{"formula": "MgNbNi4", "sg": "F-43m", "xc": "DFT-r2SCAN", "energy above hull [meV/atom]": 51, "cohesive energy [eV/atom]": 4.64, "states at Fermi level [per eV per atom]": 0.81, "unenhanced Sommerfeld coefficient [mJ/(mol K²)]": 11.46, "density [g/cm³]": 7.75}